Simulation summary

## SrS3 (P-421m)
PET-MAD-S 1.6 (machine-learned potential) results
unit cell volume: 180.5 Å³
number of atoms in the cell: 8

## monoclinic K<sub>3</sub>VO(CO<sub>3</sub>)(O<sub>2</sub>)<sub>2</sub> (Cm, monoclinic)
r2SCAN results
cell volume V: 384.5 Å³
number of formula units Z: 2
volume per atom: 14.79 Å³